Computed values

At the DFT (r2SCAN) level, Cd₂K₃RbH₈ in No. 164 shows a volume of the conventional unit cell of 292.6 Å³ and a number of formula units Z of 1.
According to DFT-LDA, ilmenite-type calcium metaplumbate has a conventional cell volume (hexagonal axes) of 413.0 Å³ and a number of formula units Z of 6.
At the DFT (PBEsol) level, Ag2MgSiTe4 in I-4 shows a unit cell volume of 485.9 Å³ and a number of formula units Z of 2.
At the DFT (r2SCAN) level, InCaN in No. 129 shows a unit cell volume (6 atoms) of 110.0 Å³ and a volume per atom of 18.33 Å³.
According to rMS-RPBEl, LiMgPtPb in F-43m has a unit cell volume (16 atoms) of 288.6 Å³.
According to TM, C7Si in P-4m2 has a volume of the unit cell (Z = 1) of 53.49 Å³.
According to MACE-MPA-0 (machine-learned potential), KRbSn2O3 in R-3m has a conventional cell volume (hexagonal axes) of 500.0 Å³ and a number of atoms in the cell of 21.
At the DFT (r2SCAN) level, InScTe₃ in No. 36 shows a volume of the conventional unit cell (Z = 4) of 688.0 Å³ and a volume per atom of 34.40 Å³.
According to B3LYP, ZnTe in F-43m has a unit-cell volume (8 atoms) of 244.2 Å³.
According to hybrid DFT (HSE06), cesium hexaiodostannate (Cs₂SnI₆) in No. 225 has a unit-cell volume of 1710 Å³ and a number of atoms in the cell of 36.
According to MS-PBEl, fluorite-type stannic oxide has a conventional cell volume (12 atoms) of 132.9 Å³ and a volume per atom of 11.08 Å³.
According to DFT (r2SCAN), V₃BiSr₄Rb₄O₁₆ in No. 1 has a unit cell volume of 465.1 Å³ and a number of atoms in the cell of 28.
At the LAK level, Al₃N₂P in No. 157 shows a volume of the unit cell of 160.5 Å³ and a number of formula units Z of 2.
At the r2SCAN+U level, CuCs₂F₄ in No. 64 shows a cell volume V of 544.3 Å³ and a number of formula units Z of 4.
According to DFT (r2SCAN), Ru₂LaP₂ in No. 11 has a conventional cell volume of 192.4 Å³, a number of formula units Z of 2 and a volume per atom of 19.24 Å³.
According to DFT (PBEsol), barium gallate (BaGa₂O₄) in No. 88 has a unit cell volume of 387.2 Å³ and a number of atoms in the cell of 28.
According to HISS, C15 V₂Ta in No. 227 has a unit cell volume (Z = 8) of 350.8 Å³ and a volume per atom of 14.62 Å³.
At the DFT (r2SCAN) level, MoW₄Nb in No. 12 shows a unit-cell volume of 193.7 Å³ and a number of atoms in the cell of 12.
According to DFT-LDA, NiS2 in P-3m1 (remark: doubtful: it relaxed to a cell whose proportions differ from the given one's by over 8%) has a unit cell volume (3 atoms) of 42.05 Å³.
According to PBE+D3(BJ), alpha-SnO in P4/nmm has a unit cell volume of 69.94 Å³, a number of formula units Z of 2 and a volume per atom of 17.48 Å³.
At the DFT (PBEsol) level, Sc3Ir2Zn in P4/mmm shows a unit cell volume of 100.6 Å³ and a number of atoms in the cell of 6.
At the r2SCAN+rVV10 level, tetragonal bismuth oxide bromide in No. 129 shows a cell volume of 125.3 Å³ and a number of formula units Z of 2.
At the MACE-MPA-0 (machine-learned potential) level, ditantalum silicide (Ta₂Si) in No. 140 shows a volume of the conventional unit cell (Z = 4) of 194.4 Å³ and a volume per atom of 16.20 Å³.
At the r2SCAN+D3(BJ)-ATM level, SrCaSnO4 in Pmc21 shows a cell volume of 193.3 Å³, a number of atoms in the cell of 14 and a volume per atom of 13.81 Å³.
At the DFT (r2SCAN) level, Ga₄In₅Mg in No. 123 shows a conventional cell volume of 225.0 Å³ and a number of atoms in the cell of 10.
According to DFT (PBE), Cu₃In₃Sb₂ in No. 25 has a cell volume of 183.9 Å³ and a number of formula units Z of 1.
At the DFT (r2SCAN) level, Ru₆AgNi in No. 10 shows a cell volume V of 109.2 Å³, a number of atoms in the cell of 8 and a volume per atom of 13.66 Å³.
According to rVV10, B4Se4ClF3 in Amm2 has a unit cell volume (24 atoms) of 518.9 Å³.
At the DFT (r2SCAN) level, wurtzite-derived Mg₂SbN₃ shows a unit cell volume (Z = 4) of 323.8 Å³.
At the Stillinger-Weber (force field) level, Zn₂CdS₃ in No. 156 shows a cell volume (Z = 2) of 256.2 Å³.
At the DFT (r2SCAN) level, Ir3Ge2 in P-3m1 shows a volume of the conventional unit cell of 76.83 Å³ and a number of formula units Z of 1.
At the PET-OMat-S+D3(BJ) (machine-learned potential) level, zinc(II) selenide (ZnSe) shows a unit cell volume of 181.4 Å³, a number of formula units Z of 4 and a volume per atom of 22.67 Å³.